Computed values

## Cr3Na2Te2Se4 in C2/m, No. 12
r²SCAN results
unit-cell volume (22 atoms): 520.1 Å³
volume per atom: 23.64 Å³

## cadmium mercury sulfide (CdHg4S5) in I-4, No. 82
BEEF-vdW results
unit-cell volume: 552.3 Å³
number of formula units Z: 2

## Mg4CdSSe4 in I-4m2, No. 119
HSE06 results
unit-cell volume: 521.8 Å³
number of formula units Z: 2
volume per atom: 26.09 Å³

## Ti4Ta2C3S3 in C2/c
r²SCAN results
unit-cell volume (48 atoms): 616.8 Å³
volume per atom: 12.85 Å³

## Pt-Ga compound PtGa in P213, No. 198
r²SCAN results
unit-cell volume: 119.0 Å³
number of formula units Z: 4
volume per atom: 14.88 Å³

## Cd2PI in R-3m
MACE-MPA-0 (machine-learned potential) results
unit-cell volume (hexagonal axes, 12 atoms): 313.9 Å³
volume per atom: 26.16 Å³

## tantalum niobium molybdenum phosphide (TaNbMoP3) in R3, No. 146
GGA-PBE results
unit-cell volume (hexagonal axes): 278.7 Å³
number of atoms in the cell: 18
volume per atom: 15.48 Å³

## alpha-PbO2-type GeO2 in Pbcn, No. 60
MACE-MPA-0 (machine-learned potential) results
unit-cell volume (Z = 4): 114.7 Å³

## YRu in P63/mmc
GGA-PBEsol results
unit-cell volume: 89.13 Å³
number of formula units Z: 2

## lithium calcium arsenide (LiCaAs) in Pnma, No. 62
PET-OMAD-S (machine-learned potential) results
unit-cell volume: 239.6 Å³
number of formula units Z: 4

## rock-salt NaF
GGA-PBEsol results
unit-cell volume (Z = 4): 99.12 Å³

## MnRh6Ga in P4/mmm
r²SCAN results
unit-cell volume (Z = 1): 109.6 Å³

## Al2Ga3As4Sb in R3m, No. 160
GGA-PBE results
unit-cell volume (hexagonal axes): 745.8 Å³
number of formula units Z: 3
volume per atom: 24.86 Å³

## Ag-In-Sn compound AgInSn2 in P4/mmm, No. 123
r2SCAN+SOC results
unit-cell volume (4 atoms): 97.25 Å³
volume per atom: 24.31 Å³

## CuAsS2 in P-4m2, No. 115
PET-OMat-S (machine-learned potential) results
unit-cell volume: 81.28 Å³
number of formula units Z: 1
volume per atom: 20.32 Å³

## IrSbP in P213, No. 198
r²SCAN results
unit-cell volume (12 atoms): 222.1 Å³
volume per atom: 18.51 Å³

## K4AgAuAs2 in C2/m
revPBE results
unit-cell volume: 511.2 Å³
number of atoms in the cell: 16

## SbGa4AlN6 in P3m1, No. 156
GGA-PBE results
unit-cell volume: 150.2 Å³
number of formula units Z: 1

## neodymium iron oxide (Nd3FeO6) in Cmc21, No. 36
PBE+U results
unit-cell volume (40 atoms): 610.4 Å³
volume per atom: 15.26 Å³

## Pd-Fe-Cu compound Pd3FeCu2 in P4/mmm, No. 123
LDA results
unit-cell volume (6 atoms): 76.52 Å³

## palladium thallium phosphide (Pd2TlP2) in I4/mmm, No. 139
r²SCAN results
unit-cell volume: 209.0 Å³
number of formula units Z: 2

## Pt-Cu compound Pt3Cu5 in Cmmm, No. 65
r²SCAN results
unit-cell volume (Z = 2): 209.0 Å³

## barium iridium oxide (Ba6IrO) in P-31m, No. 162
vdW-DF3-opt2 results
unit-cell volume: 357.5 Å³
number of atoms in the cell: 8
volume per atom: 44.68 Å³

## anti-CdI2-type Ti2O
r2SCAN+D4 results
unit-cell volume: 36.12 Å³
number of atoms in the cell: 3